Simulation summary

According to r2SCAN meta-GGA, P2O5 in P4_12_12 has a hole self-trapping energy of 0.85 eV and a depth of the in-gap state of the self-trapped hole of 2.28 eV.